Crystal & Space group & Case & Method & Remark & Result \\
\hline
zircon-type ScVO$_4$ & I4$_1$/amd & substitutional fluorine on the oxygen site & HSE06 & further charges may be stable & zero phonon line (hole capture at charge 0) 3.02 eV; relaxation energy (hole capture at charge 0) 1.37 eV; mean phonon energy (hole capture at charge 0) 82 meV; lower bound on the Huang Rhys factor (hole capture at charge 0) 16.8; classical barrier to nonradiative capture (hole capture at charge 0) 0.49 eV; emission peak if radiative (hole capture at charge 0) 1.65 eV \\
CsBaB$_3$O$_6$ & P321 & - & r²SCAN & - & energy above hull 3 meV/atom; cohesive energy 6.21 eV/atom; density 3.88 g/cm³ \\
tungsten manganese boride (WMn$_2$B$_4$) & Immm & - & r²SCAN & - & density 9.36 g/cm³; energy above competing phases 38 meV/atom; cohesive energy 5.97 eV/atom; states at Fermi level 0.30 per eV per atom \\
TiAu$_2$Al intermetallic & P4/mmm & - & r²SCAN & - & density of states within about 0.2 eV of the Fermi level 0.462 states/eV per atom; mean Fermi velocity 6.124 10⁵ m/s; spin polarisation near the Fermi level 20.41 %; largest spin moment on one atom 0.852 μB \\
V$_2$Ga$_3$ intermetallic & P4/m & - & r²SCAN & - & volume 14.3 Å³ per atom \\
FePd$_4$Cu$_3$ intermetallic & C2/m & - & r²SCAN & - & states at the Fermi level 0.45 per eV per atom \\
CuAu-I ordered In$_{0.5}$Ga$_{0.5}$As & - & - & r²SCAN+rVV10 & - & isochoric specific heat at 298 K 0.281 J/(g K) \\
Zr3CN2 & Immm & - & r²SCAN & - & mean Bader charge (Zr) 2.01 e; mean Bader charge (C) -2.18 e; mean Bader charge (N) -1.93 e \\
FeCoPd4Ni10 & C2/m & - & PBEsol & - & density of states within about 0.4 eV of the Fermi level 1.279 states/eV per atom; spin polarisation near the Fermi level -52.01 %; largest spin moment on one atom 2.728 μB \\
Pb$_2$CdS$_2$F$_2$ & P4$_2$/nmc & - & G0W0 with spin-orbit coupling & - & calculated band gap 2.80 eV \\
Ba$_2$NbO$_3$N & Cmcm & - & r²SCAN & - & formation energy -2.66 eV per atom \\
tetragonal In$_2$S$_3$(001) on a tetragonal Si$_3$Ge(110) [diamond structure (100)] substrate & - & - & r²SCAN+rVV10 with HSE06 band edges & - & valence offset (film less substrate) -1.35 eV; conduction offset (film less substrate) -0.24 eV \\
Th$_2$H$_2$SeS$_2$ & R$\bar{3}$m & - & r²SCAN+rVV10 & - & energy above hull 43 meV/atom; cohesive energy 5.41 eV/atom; density 7.05 g/cm³; formation energy with spin-orbit coupling -1.662 eV/atom \\
Be$_5$Au/Ge(001) & - & - & r²SCAN with HSE06 band edges & this method failed its lab check & electron barrier 0.61 eV; hole barrier 0.04 eV \\
La3Au2Sn2 & C2/m & - & r²SCAN & - & field gradient Vzz (Sn) 16.5 ×10²¹ V/m²; field gradient's asymmetry (Sn) 0.65 \\
Cr3Ir & Pm-3n & - & r²SCAN & - & rms displacement along one axis at 298 K (Cr) 0.065 Å; rms displacement along one axis at 298 K (Ir) 0.059 Å \\
Sr3AsP & P21/c & - & G0W0 from r²SCAN (with r²SCAN's spin-orbit coupling added) & - & calculated least direct gap by G0W0 with spin-orbit coupling 1.37 eV; calculated excess of the least direct gap over the band gap by G0W0 with spin-orbit coupling 0.00 eV \\
HfNiAl$_2$ intermetallic & Cmcm & - & r²SCAN & - & interband ε2 (0.5 eV) 28; interband ε2 (0.75 eV) 28; interband ε2 (1 eV) 26; interband ε2 (1.25 eV) 34; interband ε2 (1.5 eV) 31; interband ε2 (2 eV) 23 \\
YCuPb intermetallic & P6$_3$mc & - & r²SCAN + SOC & The undoped crystal's own electrons and holes change the coefficient by 10 μV/K or more up to 10²⁰ per cm³ at 300 K, up to 10²⁰ at 600 K and up to 10²¹ at 900 K, and the second set's often at heavier doping and lower temperature too. Those values, of which some even have their sign reversed, hang on the overlap, and on giving electrons and holes the same relaxation time. r2SCAN can close a real gap. HSE06 gives these bands no gap & undoped conductivity over relaxation time (a, 300 K) 82 ×10¹⁸ per Ω m s; undoped conductivity over relaxation time (a, 600 K) 82 ×10¹⁸ per Ω m s; undoped conductivity over relaxation time (a, 900 K) 82 ×10¹⁸ per Ω m s; undoped conductivity over relaxation time (c, 300 K) 29 ×10¹⁸ per Ω m s; undoped conductivity over relaxation time (c, 600 K) 30 ×10¹⁸ per Ω m s; undoped conductivity over relaxation time (c, 900 K) 33 ×10¹⁸ per Ω m s \\
MgIn$_2$Se$_2$S$_2$ & R$\bar{3}$m & conduction-band electrons & r²SCAN + SOC & - & Seebeck coefficient at 600 K (doping 1e+18 per cm³) -363 μV/K; Seebeck coefficient at 600 K (doping 1e+19 per cm³) -178 μV/K; Seebeck coefficient at 600 K (doping 1e+20 per cm³) -57 μV/K \\
Ti2Ta5Nb & I4/mmm & neutral Nb-on-Ti antisite, 32-atom cell, from the pure elements & r²SCAN & - & formation energy -0.28 eV \\
C8H13NO3S & P21 & - & r²SCAN+rVV10 & - & distance to the next valence band 0.00 eV \\
rutile SnO$_2$ & - & hydrogen interstitial adjacent to substitutional zinc on the tin site & HSE06 & the host may rearrange around Zn_Sn–H_i(+1) & binding energy (positive if they attract) (Zn_Sn(0) + H_i(+1) → Zn_Sn–H_i(+1)) 0.86 eV \\
Cu2CdSiSeS3 & Cm & electrons & HSE06 + SOC & - & highest power factor over relaxation time (300 K) 1.8 ×10¹⁰ W/(m K² s); highest power factor over relaxation time (600 K) 5.0 ×10¹⁰ W/(m K² s); highest power factor over relaxation time (900 K) 13 ×10¹⁰ W/(m K² s) \\